Calculated properties

| compound | symmetry | functional | remark | E_mix (ref. MgTaN2 and MgNbN2, both R-3m) [meV atom⁻¹] |
|---|---|---|---|---|
| Mg3Ta2NbN6 | No. 12 | TM | doubtful: it includes the strain energy of another functional's geometry | -4.443 |